Computed values

DFT-PBEsol gives Mn2O3 (space group Ia-3) a volume of the conventional unit cell (80 atoms) of 825.8 Å³. PET-OMAD-S (machine-learned potential) predicts that HgPb3SeTe3 (space group Amm2) has a volume of the conventional unit cell (16 atoms) of 510.0 Å³. PET-OMAD-S (machine-learned potential) gives HgZn2PI3 (space group Pm) a volume of the conventional unit cell of 222.9 Å³ and a number of atoms in the cell of 7. DFT-PBEsol gives Al2Ga3P4As (space group Cm) a volume of the conventional unit cell of 414.7 Å³ and a number of formula units Z of 2. DFT (LDA) predicts that Cs2GeS3 (space group C2/m) has a volume of the conventional unit cell of 747.2 Å³ and a number of formula units Z of 4. r2SCAN+rVV10 predicts that GeNbSe6 (space group C2/m) has a volume of the conventional unit cell (32 atoms) of 743.0 Å³. PET-OMAD-S (machine-learned potential) gives AuAgCu (space group I4mm) a volume of the conventional unit cell (Z = 2) of 89.96 Å³. r2SCAN+rVV10 gives boron subarsenide (space group Cmce) a volume of the conventional unit cell of 542.1 Å³ and a number of formula units Z of 8.